Computed values

## monoclinic Mn3Ni7 (C2/m, no. 12)
MACE-MPA-0 (machine-learned potential) results
remark: not the ground state
volume of the conventional unit cell (20 atoms): 232.4 Å³

## type-I clathrate Ba4Cu3Ge20
DFT (r2SCAN) results
unit-cell volume (Z = 2): 1220 Å³

## rhombohedral tetraaluminium tricarbide
DFT (PBE) results
cell volume V (hexagonal axes, 21 atoms): 244.7 Å³

## W3GaC2 (P63/mmc)
PET-OMat-S (machine-learned potential) results
volume of the unit cell: 150.9 Å³
number of atoms in the cell: 12

## moganite (silicon(IV) oxide) (C2/c, no. 15)
BKS (force field) results
remark: doubtful
volume of the conventional unit cell (Z = 12): 436.2 Å³
volume per atom: 12.12 Å³

## chalcopyrite CGSe
DFT (r2SCAN) results
cell volume V: 348.8 Å³
number of atoms in the cell: 16

## monoclinic Ge2H2Cl4 (P2_1/c, no. 14)
rVV10 results
volume of the unit cell: 363.9 Å³
number of formula units Z: 2

## monoclinic digallium trisulfide
DFT (PBE) results
unit cell volume (20 atoms): 457.4 Å³

## cubic LiPd3H4 (Pm-3m, no. 221)
DFT (r2SCAN) results
volume of the conventional unit cell: 65.84 Å³
number of formula units Z: 1

## rhombohedral ZnPdF6 (R-3, no. 148)
r2SCAN0 results
cell volume V (hexagonal axes): 288.0 Å³
number of atoms in the cell: 24
volume per atom: 12.00 Å³

## orthorhombic CoNiB (Fmmm, no. 69)
DFT (PBEsol) results
unit cell volume: 201.2 Å³
number of formula units Z: 8

## SnGe2 (P6/mmm)
DFT (LDA) results
unit cell volume (3 atoms): 62.19 Å³

## triclinic ReSeTe (P-1, no. 2)
rVV10 results
unit cell volume: 292.9 Å³
number of atoms in the cell: 12

## CuReO4 (C2/c)
DFT (r2SCAN) results
volume of the conventional unit cell (Z = 4): 292.3 Å³
volume per atom: 12.18 Å³

## orthorhombic CaNiO3 (Pnma, no. 62)
DFT (r2SCAN) results
unit cell volume: 201.0 Å³
number of atoms in the cell: 20
volume per atom: 10.05 Å³

## monoclinic PdAgO2 (C2/m, no. 12)
DFT (r2SCAN) results
unit cell volume: 218.0 Å³
number of atoms in the cell: 16

## tetragonal LaTiOsO6 (P4_2/m, no. 84)
DFT (r2SCAN) results
unit-cell volume: 232.2 Å³
number of atoms in the cell: 18
volume per atom: 12.90 Å³

## monoclinic Pb3Si3C4Ge2 (Cm, no. 8)
DFT (PBEsol) results
unit cell volume (24 atoms): 417.2 Å³
volume per atom: 17.38 Å³

## rhombohedral NiHfO3 (R3c, no. 161)
DFT (PBEsol) results
cell volume (hexagonal axes): 326.4 Å³
number of atoms in the cell: 30

## tetragonal yttrium selenide fluoride (YSeF) (P4/nmm, no. 129)
DFT (LDA) results
unit cell volume: 99.84 Å³
number of atoms in the cell: 6
volume per atom: 16.64 Å³

## elpasolite Cs2LiLaI6
DFT (PBEsol) results
cell volume (40 atoms): 1730 Å³

## monoclinic C26H10F4S4 (P2_1/c, no. 14)
PET-MAD-S 1.6+D3(BJ) (machine-learned potential) results
unit cell volume: 997.4 Å³
number of formula units Z: 2

## half-Heusler ScAuSn (F-43m)
MS2 results
unit cell volume: 266.3 Å³
number of formula units Z: 4
volume per atom: 22.20 Å³

## cubic ZrNb3 (Fm-3m, no. 225)
DFT (r2SCAN) results
unit cell volume (Z = 4): 304.6 Å³